Calculated properties

* Cs3Ge2Br3Cl4 (Imm2): r²SCAN+rVV10 E_form -1.56 eV per atom
* HfNb2Ga4 (I4/mmm): r2SCAN meta-GGA E_form -0.44 eV per atom
* K2HfTe2Br (P-3m1): r²SCAN+rVV10 E_form -1.34 eV per atom
* Ga3BN2P2 (P-4m2): GGA-PBEsol E_form -0.33 eV per atom
* Hf2FePdBi2 (I-42d): r2SCAN meta-GGA E_form -0.29 eV per atom
* Bi3RuO7 (P-1): HSE06 hybrid DFT E_form -1.07 eV per atom
* ZnCuAg4 (C2/m): r²SCAN+SOC E_form 0.04 eV per atom
* Cd2Mg3ZnS6 (P1): r2SCAN meta-GGA E_form -1.27 eV per atom
* TaAs (Cmcm): PET-OMAD-S (machine-learned potential) E_form -0.53 eV per atom
* Hf11Ni4Zn9 (Cmmm): r2SCAN meta-GGA E_form -0.34 eV per atom
* Ca2Ag9Zn3 (C222): r2SCAN meta-GGA E_form -0.16 eV per atom
* ScPdGe (P-62m): r2SCAN meta-GGA E_form -0.97 eV per atom